Crystal, Space group, Functional, Remark, Net moment per formula unit [μB]
V2Mn2CaO7, Cmc21, PBE+U, -, 0.00
CuS, P42/mmc, r2SCAN+rVV10, -, 0.00
BiLa3O7, Cmcm, r²SCAN, -, 0.00
Hf2CrMg3N6, C2/m, r²SCAN, -, 2.00
CaSb2Br2, P-3m1, vdW-DF3-opt2, -, 0.00
Cs3CuSiTe4, Cm, r²SCAN, -, 0.00
Mg2ZrMnN4, P2/m, r²SCAN, another spin order may be lower, 3.00
Be2RuGdB2, Pbam, r²SCAN, -, 6.58
NbKS2, R3m, r²SCAN, -, 0.00
Bi2FeO6, Pnnm, HSE, another spin order may be lower, 2.30
MnLiO2, I-42d, HSE, -, 0.00
SnRuBa2O6, P4/mmm, GGA-PBEsol, another spin order may be lower, 2.04
tetragonal HfO2, -, r²SCAN, -, 0.00
VSe5, Cmcm, r2SCAN+SOC, other calculations of this phase find no net moment, 1.00
Rh8Pd5Te5, I4/m, r²SCAN, -, 0.00
PaLaN3, C2/m, r²SCAN, -, 0.00